Calculated properties

* ordered Hf0.5Ti0.5N in P4/mmm, tetragonal: PBEsol+SOC resistivity at 300 K (a) 20 μΩ cm, resistivity at 300 K (c) 17 μΩ cm
* rocksalt ScN in Fm-3m, cubic, N 1s photoelectron line: hybrid DFT (HSE06) binding energy from the valence band top 394.25 eV
* Y5In2O2 in Imma: DFT (r2SCAN) field gradient Vzz (In) -2.41 ×10²¹ V/m², field gradient's asymmetry (In) 0.94, quadrupole coupling size (In) 45.0 MHz, highest NQR line (In) 6.93 MHz
* Sr3Pd2Au2Si4 in Immm, orthorhombic: DFT (r2SCAN) interband ε2 (0.5 eV) 38, interband ε2 (0.75 eV) 29, interband ε2 (1 eV) 22, interband ε2 (1.25 eV) 26, interband ε2 (1.5 eV) 23, interband ε2 (2 eV) 9.4